When La2OSe2 (No. 14) is calculated with PBEsol, the cell volume V is 476.8 Å³ and the number of formula units Z is 4.
We ran r2SCAN on Na2TeO4 (No. 139) and found that its volume of the conventional unit cell (Z = 2) is 179.9 Å³.
We ran PET-OMAD-S (machine-learned potential) on NbMo (No. 65) and found that its conventional cell volume is 65.25 Å³ and its number of formula units Z is 2.
When Pd2AuZn2 (No. 127) is calculated with r2SCAN, the cell volume V (Z = 2) is 150.3 Å³ and the volume per atom is 15.03 Å³.
When Ag2HfBr6 (No. 162) is calculated with rVV10, the conventional cell volume is 264.2 Å³, the number of formula units Z is 1 and the volume per atom is 29.36 Å³.
When CuAlGeSiN4 (No. 7) is calculated with r2SCAN, the volume of the unit cell (16 atoms) is 166.2 Å³.
When ZnV2O6 (No. 15) is calculated with r²SCAN+U+rVV10, the conventional cell volume is 473.8 Å³ and the number of atoms in the cell is 36.
We ran SG4 on Ni3InSn2 (No. 191) and found that its conventional cell volume is 100.7 Å³ and its number of atoms in the cell is 6.
We ran PET-MAD-S 1.6 (machine-learned potential) on NbAlF3 (No. 221) and found that its volume of the unit cell (5 atoms) is 77.72 Å³ and its volume per atom is 15.54 Å³.
We ran PBEsol on InCoTeSe (P3m1) and found that its unit cell volume is 88.82 Å³ and its number of formula units Z is 1.
When Nb (No. 229) is calculated with HSE06, the cell volume V is 35.82 Å³, the number of atoms in the cell is 2 and the volume per atom is 17.91 Å³.
We ran SevenNet-l3i5 (machine-learned potential) on SrIrF6 (No. 148) and found that its volume of the unit cell (hexagonal axes) is 480.0 Å³ and its number of formula units Z is 3.
We ran PBE on CaCu2Ge2 (No. 139) and found that its cell volume (Z = 2) is 177.5 Å³.
When LiI (No. 194) is calculated with rev-vdW-DF2, the volume of the unit cell is 105.2 Å³ and the number of formula units Z is 2.
We ran LDA on ZnSnN2 (No. 166) and found that its unit cell volume (hexagonal axes, Z = 3) is 131.8 Å³.
When Fe2Co2Ni (R3m) is calculated with SevenNet-0 (machine-learned potential), the cell volume V (hexagonal axes, 15 atoms) is 168.5 Å³ and the volume per atom is 11.23 Å³.
We ran MS2 on CsCl-type BePd and found that its volume of the unit cell is 21.93 Å³, its number of formula units Z is 1 and its volume per atom is 10.96 Å³.
We ran vdW-DF2 on α-CaH2 and found that its cell volume (Z = 4) is 146.5 Å³.
We ran r2SCAN on Zr2WMo (P4mm) and found that its volume of the conventional unit cell is 76.14 Å³ and its number of formula units Z is 1.
We ran LDA on α-SrAl2O4 and found that its unit-cell volume is 367.4 Å³ and its number of formula units Z is 4.
We ran r²SCAN+U on Sr2NbVO6 (I4/m) and found that its unit cell volume (20 atoms) is 248.6 Å³.
When ZrTi3Ge2 (No. 107) is calculated with optB88-vdW, the volume of the conventional unit cell is 209.1 Å³ and the number of formula units Z is 2.
We ran PET-OMat-S (machine-learned potential) on PtNiGe2 (No. 31) and found that its unit cell volume (Z = 2) is 123.7 Å³.
We ran r²SCAN+D3(BJ) on WHfS2Te2 (No. 164) and found that its conventional cell volume (12 atoms) is 266.8 Å³.
When Sr2AuN (R3m) is calculated with r2SCAN, the unit cell volume (hexagonal axes) is 291.0 Å³, the number of formula units Z is 3 and the volume per atom is 24.25 Å³.
We ran r²SCAN+U on Na4Cu2TiSnO8 (No. 2) and found that its conventional cell volume is 176.0 Å³ and its number of formula units Z is 1.
When HfPtTe4 (No. 10) is calculated with LDA, the unit cell volume (Z = 1) is 160.2 Å³.
When Cu2VO5 (No. 58) is calculated with r²SCAN+U, the cell volume V is 420.2 Å³ and the number of atoms in the cell is 32.
When InGa5B2Sb8 (R3m) is calculated with r2SCAN, the cell volume (hexagonal axes) is 1292 Å³ and the number of formula units Z is 3.
We ran PBEsol on CuHg2GaTeSe2S (No. 1) and found that its unit cell volume is 202.6 Å³, its number of atoms in the cell is 8 and its volume per atom is 25.33 Å³.
When NiCoO2 (No. 166) is calculated with PBE, the cell volume (hexagonal axes) is 117.6 Å³, the number of formula units Z is 3 and the volume per atom is 9.799 Å³.
When In2Ga2PAs3 (No. 160) is calculated with PET-OMat-S (machine-learned potential), the unit cell volume (hexagonal axes) is 623.3 Å³ and the number of atoms in the cell is 24.